First-principles data

lanthanum tin sulfide La$_{2}$SnS$_{5}$ (Pbam), (221) surface plane
functional: r2SCAN+rVV10
surface energy per unit area: 0.76 J/m2

VOBrCl (C2)
functional: r2SCAN+U+rVV10
average Bader charge of V: 1.96 e
average Bader charge of O: -0.93 e
average Bader charge of Br: -0.47 e
average Bader charge of Cl: -0.56 e